Q: What does WC give for L10 NiCo?
A: The total spin moment is 2.41 μB per formula unit.

Task: estimate the HSE06 result for ScInS2 (R-3m, No. 166).
Answer: total spin moment 0.00 μB per formula unit

Task: estimate the r2SCAN result for FeRh3 (I4/mmm, No. 139) (remark: the magnetic order is undecided).
Answer: total spin moment 0.00 μB per formula unit

Q: What does r2SCAN give for WMo2Rh6Zn (Amm2, No. 38)?
A: The total spin moment is 0.00 μB per formula unit.

Q: What does r2SCAN give for LaAs3O9 (C222_1, No. 20)?
A: The total spin moment is 0.00 μB per formula unit.

Q: What does HSE06 give for NaPa3O8 (Pm-3m)?
A: The total spin moment is 0.00 μB per formula unit.

Q: What does MS1 give for HfFeIr6 (Fm-3m, No. 225) (remark: not the ground state)?
A: The total spin moment is 3.44 μB per formula unit.

Task: estimate the HISS result for FeCoNi3 (I4mm, No. 107) (remark: another spin order may be lower).
Answer: total spin moment 7.38 μB per formula unit

Q: What does r2SCAN give for SrScSiBO6 (P2_1/c, No. 14)?
A: The total spin moment is 0.00 μB per formula unit.

Q: What does r2SCAN+rVV10 give for K2Au (P63/mmc)?
A: The total spin moment is 0.00 μB per formula unit.

Q: What does r2SCAN give for europium orthoniobate (EuNbO4) (I4_1/amd, No. 141) (remark: the magnetic order is undecided)?
A: The total spin moment is 6.0 μB per formula unit.

Task: estimate the r2SCAN+U result for sarcopside-type cobalt phosphate (P2_1/c, No. 14).
Answer: total spin moment 3.00 μB per formula unit

Q: What does r2SCAN give for La2RhIrO6 (C2/m, No. 12)?
A: The total spin moment is 0.00 μB per formula unit.

Task: estimate the r2SCAN result for CaZr(PO4)2 (Pnma, No. 62).
Answer: total spin moment 0.00 μB per formula unit

Q: What does r2SCAN+rVV10 give for V2TeO6 (C2/c, No. 15)?
A: The total spin moment is 2.00 μB per formula unit.

Q: What does r2SCAN give for Mo3C2H (P-6m2)?
A: The total spin moment is 0.00 μB per formula unit.

Q: What does r2SCAN give for Y11Pd4Cd9 (Cmmm, No. 65)?
A: The total spin moment is 0.00 μB per formula unit.

Q: What does r2SCAN give for Na8O3(O2) (P4/mmm, No. 123)?
A: The total spin moment is 0.00 μB per formula unit.

Q: What does r2SCAN give for Rb3AlO3 (P-1, No. 2)?
A: The total spin moment is 0.00 μB per formula unit.

Task: estimate the r2SCAN result for La3Ir3O11 (Pn-3) (remark: the magnetic order is undecided).
Answer: total spin moment 0.5 μB per formula unit

Task: estimate the r2SCAN result for Ta2Mn3Ge (P6_3/mmc, No. 194).
Answer: total spin moment 0.00 μB per formula unit

Task: estimate the r2SCAN result for barium metaphosphate (BaP2O6) (P1, No. 1).
Answer: total spin moment 0.00 μB per formula unit

Q: What does r2SCAN give for AgAlTeS (I2_12_12_1, No. 24)?
A: The total spin moment is 0.00 μB per formula unit.

Task: estimate the MS2 result for D03 Fe3Ge (remark: doubtful: the cells may be in different spin or electronic states, so their differences needn't come from the stated change).
Answer: total spin moment 5.88 μB per formula unit